compound, space group, case, functional, energy relative to the unstrained cell [meV/atom], "uniaxial stress, positive in tension [GPa]"
Al2SSi, "I-42d, no. 122", "[100] axis strained by +2%, remaining dimensions unchanged", GGA-PBEsol, 2.381, 1.888